Calculated properties

| formula | method | remark | result |
|---|---|---|---|
| HfSeS/WTeSe van der Waals heterostructure | r2SCAN+rVV10 with HSE06 band edges | this method failed a lab check: barrier for holes | valence band offset of WTeSe with respect to HfSeS 0.712 eV |
| Sb2Te2Se/PtSTe van der Waals heterostructure | r2SCAN+rVV10 with HSE06 band edges | this method failed a lab check: barrier for holes | valence band offset of PtSTe with respect to Sb2Te2Se 0.139 eV |
| WSeS/WSSe van der Waals heterostructure | r2SCAN+rVV10 with HSE06 band edges | this method failed a lab check: barrier for holes | valence band offset of WSSe with respect to WSeS 0.659 eV |
| GeS/GaS van der Waals heterostructure | r2SCAN+rVV10 with HSE06 band edges | this method failed a lab check: barrier for holes | valence band offset of GaS with respect to GeS -1.341 eV |
| PtSeTe/HfSSe van der Waals heterostructure | r2SCAN+rVV10 with HSE06 band edges | unreliable, as it has next to no gap; this method failed a lab check: barrier for holes | valence band offset of HfSSe with respect to PtSeTe -1.243 eV |
| MgI2/ZrS2 van der Waals heterostructure | r2SCAN+rVV10 with HSE06 band edges | this method failed a lab check: barrier for holes | valence band offset of ZrS2 with respect to MgI2 -0.223 eV |
| MoSe2 on MoTe2 | r2SCAN+rVV10 with HSE06 band edges | this method failed a lab check: barrier for holes | valence band offset of MoTe2 with respect to MoSe2 0.472 eV |
| ZrSe2/Mo0.75W0.25Se2 van der Waals heterostructure | r2SCAN+rVV10 with HSE06 band edges | this method failed a lab check: barrier for holes | valence band offset of Mo0.75W0.25Se2 with respect to ZrSe2 0.430 eV |
| HfSeS/Mo0.25W0.75Te2 van der Waals heterostructure | r2SCAN+rVV10 with HSE06 band edges | unreliable, as it has next to no gap; this method failed a lab check: barrier for holes | valence band offset of Mo0.25W0.75Te2 with respect to HfSeS 1.23 eV |
| Mo0.25W0.75Te2/HfS2 van der Waals heterostructure | r2SCAN+rVV10 with HSE06 band edges | unreliable, as it has next to no gap; this method failed a lab check: barrier for holes | valence band offset of HfS2 with respect to Mo0.25W0.75Te2 -1.934 eV |
| CdCl2/phosphorene van der Waals heterostructure | r2SCAN+rVV10 with HSE06 band edges | this method failed a lab check: barrier for holes | valence band offset of phosphorene with respect to CdCl2 3.54 eV |
| MoS2/HfNBr van der Waals heterostructure | r2SCAN+rVV10 with HSE06 band edges | this method failed a lab check: barrier for holes | valence band offset of HfNBr with respect to MoS2 -0.754 eV |